TaCo₃ (P6₃/mmc) by PET-OMat-S (machine-learned potential) -> E_form -0.2 eV/atom
SrNbH5 (Pnnm) by r²SCAN -> magnitude of e²qQ/h at the Nb site 36.4 MHz, maximum niobium nuclear quadrupole resonance (NQR) frequency 6.05 MHz